Computed values

TlCuHfS3 [No. 63], Bi-on-Hf substitution (Bi_Hf), 1 out of 6 by DFT-PBEsol => calculated maximum bandgap in the neighbourhood of the Fermi energy 0.961 eV, calculated HOMO-LUMO gap 0.000 eV